Calculated properties

Formula	Symmetry	System	Functional	Remark	Result
monoclinic LaY₂Ni₄Al₂	No. 12	-	r2SCAN	-	Al-site Vzz 3.21 ×10²¹ V/m²; ηQ(Al) 0.26; absolute value of the nuclear quadrupole coupling constant of aluminum 11.4 MHz; frequency of the uppermost Al NQR line 3.37 MHz
matlockite-type NdOCl	-	Cl on the O site	r2SCAN with HSE06 band edges	further charges may be stable	unpaired electron count at charge +1 0.00; unpaired electron count at charge 0 1